DFT results

## orthorhombic BaCu₂O₄ (space group Pnma), (100) face
r2SCAN+rVV10 results
VBM depth below vacuum (semi-local functional): 5.71 eV
surface semi-local DFT electron affinity (EA): 4.50 eV